orthorhombic ZnCdO<sub>2</sub> in Pmn2<sub>1</sub>, no. 31 by DFT-r2SCAN => strongest infrared line 353 cm-1, strongest infrared line's intensity 722 km/mol, total infrared intensity 2230 km/mol, highest polar longitudinal frequency 539 cm-1
La2NiInO6 in P21/c by r2SCAN+U => shear modulus 61.5 GPa, Young's modulus 162 GPa, Poisson ratio 0.32, density 7.08 g/cm³, hydrostatic bulk modulus 144 GPa, universal anisotropy index 0.45
cubic SnF<sub>3</sub>(100)/cubic TbNiSb(100) heterointerface by r2SCAN+rVV10 with HSE06 band edges (remark: 4f levels left out) => valence offset (film less substrate) -3.27 eV, conduction offset (film less substrate) 0.253 eV
monoclinic AlAgTa in P2<sub>1</sub>/m, no. 11 by DFT-r2SCAN => field gradient Vzz (Al) 1.90 ×10²¹ V/m², field gradient's asymmetry (Al) 0.72, quadrupole coupling size (Al) 6.73 MHz, highest NQR line (Al) 1.86 MHz